formula	space group	functional	magnetisation [T]	spin polarisation at Fermi level [%]
Hf6MnTe2	P-62m	r2SCAN meta-GGA	0.14	7